Simulation summary

PBEsol run on Ga4NAs3 [Pmm2] finished: unit cell volume = 154.5 Å³, number of atoms in the cell = 8
r2SCAN run on AlB2-type chromium diboride finished: unit cell volume (3 atoms) = 23.46 Å³
PBEsol run on GeS2 (germanium disulphide) [P41212] finished: unit cell volume (Z = 4) = 275.8 Å³
r2SCAN run on face-centered cubic platinum finished: unit cell volume (4 atoms) = 61.30 Å³